First-principles data

Crystal, Space group, Functional, a-axis resistivity at 300 K [μΩ·cm], Resistivity ρc at T = 300 K [μΩ·cm]
HgSb₂, No. 164, PBEsol+SOC, 24, 21
Sc₃P₂Te, No. 194, DFT-r2SCAN, 12, 650
BaZnSi, P63/mmc, DFT-r2SCAN, 47, 140
IrAl₃, No. 194, DFT-r2SCAN, 24, 31